First-principles data

L21 InMnNi<sub>2</sub> was studied in PBEsol+DMFT at 600 K with a fixed double counting, where its spectral weight on magnetic ions normalised to the total at the poorer edge of the DMFT energy gap, assigned 0 if there is no gap or a broad band sets it equals 0.00 %.
CrFe<sub>2</sub>Zn in Cmmm, orthorhombic was studied in DFT-r2SCAN, where its unscreened free-electron (Drude) plasma energy equals 4.85 eV, its minimum unscreened plasma energy over polarizations equals 4.02 eV, its lowest-energy plasmon equals 14.84 eV, its absorptance averaged over the solar spectrum in the opaque limit equals 38 %, its T<sub>lum</sub> (film thickness 10 nm) equals 18 % and its hyperbolic window width equals 0.00 eV.
O<sub>9</sub>S<sub>2</sub>Zn<sub>3</sub> in Cmcm, orthorhombic was studied in DFT-r2SCAN (remark: has imaginary modes; without LO-TO splitting), where its ω<sub>max</sub>(Γ) equals 1204 cm⁻¹.
Within DFT-r2SCAN, the (0001) surface of GaSnO2 in R-3m is found to have an E<sub>surf</sub> of 0.31 J m⁻².
Within DFT-PBEsol, BeCuGe2As4 in I-42m is found to have a lowest zone-center optical phonon frequency (negative if imaginary) of 80.95 cm⁻¹.
The (103) facet of AlCu<sub>2</sub>GaSe<sub>4</sub> in I-42m, tetragonal (outermost layer half a layer of Cu, subsurface Se and Al, from the bulk band edges) was studied in DFT-HSE06, where its surface EA equals 4.22 eV.
Within r2SCAN+rVV10 with HSE06 band edges, a cubic SnF<sub>3</sub>(110)/hexagonal WSe<sub>2</sub>(0001) junction is found to have a valence band lineup (SnF<sub>3</sub> measured from WSe<sub>2</sub>) of -2.75 eV and a conduction band lineup (SnF<sub>3</sub> measured from WSe<sub>2</sub>) of -0.191 eV.
LaFe3(BO3)4 in R32 was studied in r2SCAN+U, where its B/G ratio equals 3.23, its P-wave velocity V<sub>P</sub> equals 7.51 km s⁻¹, its transverse sound velocity equals 3.52 km s⁻¹, its mean acoustic wave velocity equals 3.96 km s⁻¹, its Debye temp. equals 542 K and its lower limit of lattice thermal conductivity equals 1.7 W m⁻¹ K⁻¹.
Hf<sub>5</sub>PdRh<sub>4</sub> in P4/mmm, tetragonal was studied in DFT-r2SCAN, where its average volume of hafnium atoms by Bader partitioning equals 13.5 Å³, its average volume of rhodium atoms by Bader partitioning equals 21.2 Å³ and its average volume of palladium atoms by Bader partitioning equals 21.7 Å³.
Within DFT-r2SCAN, NaO<sub>12</sub>Pu<sub>3</sub>Rb<sub>4</sub> in Im-3m, cubic is found to have an effective mass of electrons of 2.50 m₀.
Within DD-r2SCANH+SOC, Lu3Ga2Al2N7 in R3m is found to have a theoretical direct band gap of 2.329 eV.
InSn3Cl7 in C2/m was studied in DFT-HSE06, where its theoretical VBM–CBM gap equals 3.15 eV.
The (11-20) facet of BeNaP in P6<sub>3</sub>/mmc, hexagonal (9.2 Å thick layer) was studied in SOGGA, where its E<sub>surf</sub> equals 1.10 J m⁻².
Within PET-OMAD-S+D3(BJ) (machine-learned potential), Al<sub>2</sub>InN<sub>4</sub>Y in I-4, tetragonal is found to have a lowest zone-center optical phonon frequency (negative if imaginary) of 144.5 cm⁻¹.
Conduction electrons in AgInSSe in Cc, monoclinic was studied in r2SCAN with spin–orbit coupling (remark: The undoped crystal's own electrons and holes change the coefficient by 10 μV/K or more up to 10¹⁸ per cm³ at 900 K, and the second set's often at heavier doping and lower temperature too. Those values hang on the gap, and on giving electrons and holes the same relaxation time. r2SCAN usually makes a gap too narrow. HSE06 gives these bands a gap of 1.22 eV), where its largest ratio of power factor to scattering time at 300 K equals 1.2 ×10¹⁰ W/(m K² s), its largest ratio of power factor to scattering time at 600 K equals 3.4 ×10¹⁰ W/(m K² s) and its largest ratio of power factor to scattering time at 900 K equals 6.3 ×10¹⁰ W/(m K² s).
Within PET-OMAD-S (machine-learned potential), CdHg<sub>2</sub>MgS<sub>4</sub> in Pmm2, orthorhombic is found to have a shear modulus (VRH average) of 16.12 GPa, an E<sub>VRH</sub> of 44.26 GPa, a Poisson's ratio ν<sub>H</sub> in the Hill approximation of 0.373, a polycrystalline longitudinal sound velocity of 3.747 km s⁻¹, a transverse elastic wave velocity in the polycrystal of 1.686 km s⁻¹ and a Debye temperature derived from elastic moduli of 195.2 K.
Bi<sub>5</sub>La<sub>3</sub>Mn in P6<sub>3</sub>/mcm, hexagonal was studied in r2SCAN+rVV10, where its elastic tensor component C<sub>11</sub> equals 86.5 GPa, its elastic tensor component C<sub>12</sub> equals 47.3 GPa, its elastic tensor component C<sub>13</sub> equals 35.5 GPa, its elastic tensor component C<sub>33</sub> equals 94.9 GPa and its elastic tensor component C<sub>44</sub> equals 16.0 GPa.
AlCa<sub>2</sub>InSe<sub>5</sub> in Cmc2<sub>1</sub>, orthorhombic (evaluated at temperature T = 300 K) was studied in r2SCAN+rVV10, where its cutoff frequency for 50% of the phonon heat transport in 100 nm grains equals 56 cm⁻¹ and its cutoff frequency for 90% of the phonon heat transport in 100 nm grains equals 167 cm⁻¹.
BaCs<sub>2</sub>NpSe<sub>4</sub> in P2/m, monoclinic was studied in r2SCAN+rVV10, where its energy above hull (E<sub>hull</sub>) equals 16 meV per atom, its atomization energy per atom equals 4.22 eV atom⁻¹, its crystallographic density D<sub>x</sub> equals 5.45 g/cm3 and its energy of formation including the spin-orbit interaction equals -1.789 eV atom⁻¹.
Within DFT-r2SCAN, Ca<sub>2</sub>O<sub>6</sub>SbTl<sub>3</sub> in C2/m, monoclinic is found to have a closest Sb–O contact distance of 2.01 Å, a closest Ca–O contact distance of 2.35 Å and a closest Tl–O contact distance of 2.74 Å.
Ra3SrO4 in Cmmm was studied in DFT-r2SCAN, where its lowest zone-center optical phonon frequency (negative if imaginary) equals -60.23 cm⁻¹, its mean electronic dielectric constant ε<sub>∞</sub> equals 3.885 and its directionally averaged long-wavelength refractive index equals 1.971.
Within r2SCAN+rVV10, SSb<sub>5</sub>Sr<sub>8</sub> in I-4, tetragonal is found to have a ⟨q<sub>Bader</sub>⟩(Sr) of 1.39 e, a ⟨q<sub>Bader</sub>⟩(Sb) of -1.90 e and a ⟨q<sub>Bader</sub>⟩(S) of -1.58 e.
Zn2TeS in I-42d was studied in DFT-HSE06, where its theoretical minimum vertical gap between the valence and conduction bands equals 2.50 eV.
AgGaO<sub>4</sub>Pd in Imma, orthorhombic was studied in DFT-r2SCAN, where its electron occupation of the 4d subshell per silver atom equals 9.7, its occupied Ag 4d band centre relative to the VBM equals -1.92 eV, its electron occupation of the 4d subshell per palladium atom equals 8.0, its occupied Pd 4d band centre relative to the VBM equals -4.09 eV, its electron occupation of the 4s subshell per gallium atom equals 0.5 and its occupied Ga 4s band centre relative to the VBM equals -6.38 eV.
Within DFT-HSE06, CoIr<sub>3</sub> in I4/mmm, tetragonal (+2% uniaxial deformation along [001], cell otherwise fixed) is found to have a net magnetic moment μ of 0.68 μB per atom.
C<sub>3</sub>OZr<sub>4</sub> in Pm-3m, cubic was studied in MACE-MPA-0 (machine-learned potential), where its shear modulus (VRH average) equals 155.3 GPa, its E<sub>VRH</sub> equals 388.8 GPa, its highest Γ-point phonon frequency of the simulation cell equals 519.1 cm⁻¹, its Poisson's ratio ν<sub>H</sub> in the Hill approximation equals 0.252, its polycrystalline longitudinal sound velocity equals 8.348 km s⁻¹ and its transverse elastic wave velocity in the polycrystal equals 4.809 km s⁻¹.
Within DFT-HSE06, CuScSe<sub>3</sub>Sn in P2<sub>1</sub>/m, monoclinic is found to have a theoretical VBM–CBM gap of 1.37 eV.
Nd<sub>2</sub>O<sub>6</sub>W in P2<sub>1</sub>2<sub>1</sub>2<sub>1</sub>, orthorhombic (evaluated at temperature T = 300 K) was studied in DFT-r2SCAN, where its a-axis phonon thermal conductivity κ<sub>ph</sub> equals 2.9 W m⁻¹ K⁻¹, its lattice thermal conductivity along [010] equals 3.0 W m⁻¹ K⁻¹ and its κ<sub>L</sub> along c equals 3.0 W m⁻¹ K⁻¹.
The (10-1) facet of In<sub>2</sub>MnS<sub>6</sub>Zr<sub>2</sub> in C2/m, monoclinic (outermost layer 3 S, subsurface MnIn<sub>2</sub>Zr<sub>2</sub>) was studied in DFT-r2SCAN, where its magnetization integrated within the sphere around each topmost Mn atom equals 4.27 Bohr magnetons.
Within DFT-r2SCAN, CrPd<sub>3</sub>S<sub>4</sub> in P-43m, cubic is found to have an interband contribution to ε<sub>2</sub> at 3 eV of 8.5 and an interband contribution to ε<sub>2</sub> at 5 eV of 2.0.
CuIrRh<sub>2</sub> in P4/mmm, tetragonal was studied in DFT-r2SCAN (remark: metallic, and in good metals electrons carry most of the heat), where its B/G ratio equals 1.86, its P-wave velocity V<sub>P</sub> equals 5.57 km s⁻¹, its transverse sound velocity equals 3.11 km s⁻¹, its mean acoustic wave velocity equals 3.46 km s⁻¹, its Debye temp. equals 435 K and its lower limit of lattice thermal conductivity equals 1.2 W m⁻¹ K⁻¹.
C<sub>7</sub>H<sub>5</sub>NO<sub>4</sub> in P-1, triclinic was studied in r2SCAN+rVV10 shifted to the HSE06 gap, where its principal index of refraction at λ = 589 nm with vibration direction 44° from c equals 1.59, its n(589 nm) at 28° from the a axis equals 1.98 and its n (λ = 589 nm, E at 17° to b) equals 2.02.